DFT results

Task: estimate the PET-OMAD-S (machine-learned potential) result for Ti2MoGa in Fm-3m.
Answer: lowest zone-center optical phonon frequency (negative if imaginary) 162.3 cm-1, mean coefficient of linear thermal expansion at T = 300 K 8.495 10⁻⁶/K, heat-capacity-weighted average of the mode Grüneisen parameters at 300 K 1.572, Cp at 300 K 93.28 J/(mol K) and 298.15 K entropy 116.88 J/(mol K)

Q: What does r2SCAN+rVV10 give for SrCe5P6 in C2/m?
A: The formation energy relative to the convex hull is 0.0 meV/atom, the cohesive energy per atom is 5.40 eV atom⁻¹, the density of states at the Fermi level is 1.49 per eV per atom, the γ_band is 42.1 mJ/(mol K²) and the mass density is 5.18 g/cm^3.

Q: What does r2SCAN meta-GGA give for NiRuZnSn in F-43m?
A: The formation energy relative to the convex hull is 87 meV/atom, the cohesive energy per atom is 4.02 eV atom⁻¹, the density of states at the Fermi level is 0.46 per eV per atom, the γ_band is 4.32 mJ/(mol K²), the mass density is 10.02 g/cm^3 and the formation energy with SOC is -0.101 eV atom⁻¹.

Q: What does r2SCAN meta-GGA give for W2Ru3Ga in P4/mmm?
A: The formation energy relative to the convex hull is 74 meV/atom, the cohesive energy per atom is 6.37 eV atom⁻¹, the density of states at the Fermi level is 0.73 per eV per atom, the γ_band is 10.38 mJ/(mol K²), the mass density is 14.32 g/cm^3 and the formation energy with SOC is -0.087 eV atom⁻¹.